Simulation summary

| Formula | Symmetry | Case | Theory | Result |
|---|---|---|---|---|
| As3 Ga2 In1 | Cc | As-on-In antisite defect (AsIn) | DD-RSH-CAM | double donor level (+2/+1) above E_v 0.50 eV; double donor level (+2/+1) below E_c 0.65 eV; donor level (+1/0) above E_v 0.84 eV; donor level (+1/0) below E_c 0.31 eV |
| Al4 Au3 Cu1 Y2 | P-4m2 | - | r²SCAN | nearest-neighbour bond length d(Au–Al) 2.47 Å; nearest-neighbour bond length d(Cu–Al) 2.50 Å; nearest-neighbour bond length d(Y–Al) 3.24 Å |
| As1 Cr1 Te1 | Pca2_1 | - | r²SCAN | number of electrons in occupied 5s states per Te atom 1.8; band center ε_5s − E_VBM of occupied Te states -11.24 eV; number of electrons in occupied 5p states per Te atom 4.2; band center ε_5p − E_VBM of occupied Te states -2.94 eV |
| Mn1 Ni2 V1 | P4/mmm | - | r²SCAN | imaginary part of the interband dielectric function at 3 eV 23; imaginary part of the interband dielectric function at 5 eV 8.3 |